{"compound": "Mg4Co3PtSb4", "space_group": "P-43m", "method": "r²SCAN-L", "cell volume [Å³]": 225.6, "number of formula units Z": 1, "volume per atom [Å³]": 18.80}
{"compound": "Be2SnGeAs4", "space_group": "I-4", "method": "HSE06", "cell volume [Å³]": 334.6, "number of formula units Z": 2}
{"compound": "BaHfPb2O6", "space_group": "P4mm", "method": "r²SCAN", "cell volume (Z = 1) [Å³]": 150.2, "volume per atom [Å³]": 15.02}
{"compound": "CoGaGe2", "space_group": "P3m1", "method": "r²SCAN", "cell volume [Å³]": 126.8, "number of formula units Z": 2, "volume per atom [Å³]": 15.85}
{"compound": "AgInZrSe3", "space_group": "P2_1/m", "method": "r²SCAN+rVV10", "cell volume (12 atoms) [Å³]": 298.3}
{"compound": "Mg2CdTe3", "space_group": "Cmc2_1", "method": "SOGGA11-X", "cell volume [Å³]": 832.9, "number of atoms in the cell": 24, "volume per atom [Å³]": 34.70}
{"compound": "cubic Pt3Al", "method": "EAM (force field)", "cell volume (4 atoms) [Å³]": 60.04}
{"compound": "Sc2GaAlO6", "space_group": "Cm", "method": "PBEsol", "cell volume (20 atoms) [Å³]": 229.8, "volume per atom [Å³]": 11.49}
{"compound": "Ge3C", "space_group": "P-6m2", "method": "PBE", "cell volume (Z = 2) [Å³]": 144.2}
{"compound": "MgSc2Zn", "space_group": "Fm-3m", "method": "HSE03", "cell volume [Å³]": 333.8, "number of atoms in the cell": 16}
{"compound": "MgIrSn", "space_group": "F-43m", "method": "r²SCAN", "cell volume (Z = 4) [Å³]": 242.5}
{"compound": "NiPtAgAl", "space_group": "F-43m", "method": "r²SCAN", "cell volume [Å³]": 227.1, "number of formula units Z": 4}
{"compound": "Al4Se3STe2", "space_group": "Cm", "method": "SevenNet-l3i5 (machine-learned potential)", "cell volume [Å³]": 584.1, "number of formula units Z": 2}
{"compound": "Ga4P3As", "space_group": "R-3m", "method": "LDA", "cell volume (hexagonal axes) [Å³]": 402.3, "number of atoms in the cell": 24, "volume per atom [Å³]": 16.76}
{"compound": "Cs2RbCr3Se6", "space_group": "Cm", "method": "r²SCAN+rVV10", "cell volume [Å³]": 610.6, "number of atoms in the cell": 24}
{"compound": "TaVW4Mo2", "space_group": "P-4m2", "method": "r²SCAN", "cell volume [Å³]": 125.7, "number of formula units Z": 1}